Computed values

At the r²SCAN+rVV10 level, C4H12Cu2F4N2O4 (space group C2/c) shows a net magnetic moment of 0.00 μB per formula unit.

According to r2SCAN, NiIrZnSn (space group F-43m) has a net magnetic moment of 0.17 μB per formula unit.